crystal	symmetry	measured	method	result
CH₂N₄O	P4₁2₁2, #92	-	r2SCAN+rVV10	ab-plane effective electron mass 4.9 m_e
C2H3CuO2	P21/m	-	r2SCAN+rVV10	electron m* at 16° relative to [101̄] 0.83 m_e; electron m* at 19° relative to [101] 1.3 m_e; electron effective mass along b 1.7 m_e
CoPtTaO6	P42nm	-	r2SCAN+U	ab-plane effective electron mass 0.60 m_e; electron effective mass along the c axis 1.5 m_e
Tutton salt Tl₂Co(SeO₄)₂·6H₂O	-	-	r2SCAN+U	electron m* at 4° relative to [101] 1.9 m_e; electron m* at 19° relative to [101̄] 3.0 m_e; electron effective mass along b 4.2 m_e
ordered K₀.₅Na₀.₅BaBO₃	C2/m, #12	-	r2SCAN meta-GGA	electron effective mass in a direction tilted 11 degrees from the perpendicular to the ab plane 0.44 m_e; electron effective mass along b 0.77 m_e; electron effective mass at 11° from the a axis 0.94 m_e
ReBr4	C2/m	-	r2SCAN+rVV10	electron effective mass along b 2.6 m_e; effective electron mass at 13° to the c direction 3.2 m_e; electron effective mass at 13° from the normal to the bc plane 4.3 m_e
manganese(III) chloride (MnCl₃)	C2/c, #15	-	r2SCAN+U+rVV10	electron effective mass along b 4.2 m_e; electron m* at 2° relative to [101] 12 m_e
Tl₃PmSm₂S₆	C2/m, #12	-	r2SCAN+rVV10	electron effective mass along b 0.59 m_e; conduction-band effective mass along a 0.60 m_e; effective mass of electrons along the ab-plane normal 8.4 m_e
AgMg₂AlTe₄	I4̄2m, #121	-	r2SCAN+rVV10	ab-plane effective electron mass 0.18 m_e; electron effective mass along the c axis 0.20 m_e
Li₂Sc₂NpS₆	C2/m, #12	-	r2SCAN meta-GGA	electron effective mass along b 1.6 m_e; conduction-band effective mass along a 4.9 m_e
Rb₂Pb₄O₇	P1̄, #2	-	r2SCAN meta-GGA	conduction-band effective mass along a 0.60 m_e; electron m* at 13° relative to [011̄] 0.81 m_e; electron m* at 11° relative to [011] 1.8 m_e
tin(II) phenylphosphonate (C₆H₅O₃PSn)	Cc, #9	-	r2SCAN+rVV10	electron effective mass at 6° from the a axis 1.8 m_e; electron effective mass in a direction tilted 6 degrees from the perpendicular to the ab plane 1.9 m_e; electron effective mass along b 7.8 m_e
praseodymium diarsenide (PrAs₂)	P2₁/c, #14	-	r2SCAN meta-GGA	electron effective mass at 21° from the normal to the bc plane 0.22 m_e; electron effective mass along b 0.48 m_e; electron m* at 2° relative to [101̄] 1.0 m_e
Sr₃V₂H₂O₅	Immm, #71	-	r2SCAN meta-GGA	electron effective mass along b 1.1 m_e; electron effective mass along the c axis 1.3 m_e; conduction-band effective mass along a 7.4 m_e
ErYCBr₂	P3m1, #156	-	r2SCAN+rVV10	ab-plane effective electron mass 0.36 m_e; electron effective mass along the c axis 2.5 m_e
Ca₃MgMnO₆	R3̄c, #167	-	r2SCAN+U	ab-plane effective electron mass 4.5 m_e; electron effective mass along the c axis 5.1 m_e
quartz (silica)	P3₂21, #154	SiO2 (amorphous): electron mass = 0.5 m_e (film, tunnelling effective mass, thermally grown thin oxide, Fowler-Nordheim tunnelling)	r2SCAN meta-GGA	ab-plane effective electron mass 0.51 m_e; electron effective mass along the c axis 0.50 m_e
SbO₂(OH)	Fdd2, #43	-	r2SCAN meta-GGA	conduction-band effective mass along a 0.30 m_e; electron effective mass along b 0.34 m_e; electron effective mass along the c axis 0.35 m_e
K₅LiO₂S	P4/mmm, #123	-	r2SCAN+rVV10	ab-plane effective electron mass 0.56 m_e; electron effective mass along the c axis 0.49 m_e
Rb₂CeP₂S₇	C2, #5	-	r2SCAN+rVV10	electron effective mass along b 8.1 m_e
C₁₀H₁₈N₂O₂	P1̄, #2	-	r2SCAN+rVV10	electron m* at 6° relative to [111] 8.2 m_e; electron effective mass at 21° from the normal to the bc plane 10 m_e; electron m* at 21° relative to [011̄] 31 m_e
KCuP3O9	P1	-	r2SCAN meta-GGA	electron m* at 5° relative to [11̄0] 6.7 m_e; electron m* at 5° relative to [110] 12 m_e
C14H10Hg2S2	P-1	-	r2SCAN+rVV10	electron m* at 8° relative to [11̄1] 0.60 m_e; electron m* at 16° relative to [11̄1̄] 1.7 m_e; electron m* at 21° relative to [110] 2.8 m_e
LaNi₂O₄	C2/c, #15	-	r2SCAN+U	electron effective mass at 5° from the normal to the bc plane 0.56 m_e; electron effective mass along b 0.70 m_e; effective electron mass at 5° to the c direction 3.8 m_e
CuNi₂Br₆	P1̄, #2	-	r2SCAN+U+rVV10	electron m* at 25° relative to [110] 2.9 m_e; effective electron mass at 19° to the c direction 21 m_e; electron effective mass at 26° from the normal to the bc plane 35 m_e
SrMg₅Sb₄	P3̄m1, #164	-	r2SCAN+rVV10	ab-plane effective electron mass 0.24 m_e; electron effective mass along the c axis 1.0 m_e
PbDyCuSe3	Pnma	-	r2SCAN meta-GGA	electron effective mass along b 0.46 m_e; electron effective mass along the c axis 0.47 m_e; conduction-band effective mass along a 1.8 m_e
KPbMnBr6	P-31c	-	r2SCAN+U+rVV10	ab-plane effective electron mass 1.2 m_e; electron effective mass along the c axis 3.6 m_e
TlTiSbO₆	P312, #149	-	r2SCAN meta-GGA	ab-plane effective electron mass 0.33 m_e; electron effective mass along the c axis 0.31 m_e
HgN3	P21/c	-	r2SCAN+rVV10	electron effective mass along b 1.2 m_e; electron m* at 14° relative to [101] 1.6 m_e; electron m* at 19° relative to [101̄] 3.6 m_e
AgPb₅Br₁₂	C2/m, #12	-	r2SCAN+rVV10	electron effective mass along b 14 m_e; conduction-band effective mass along a 26 m_e
KPt₂Se₃	R3̄m, #166	-	r2SCAN+rVV10	ab-plane effective electron mass 0.32 m_e; electron effective mass along the c axis 0.53 m_e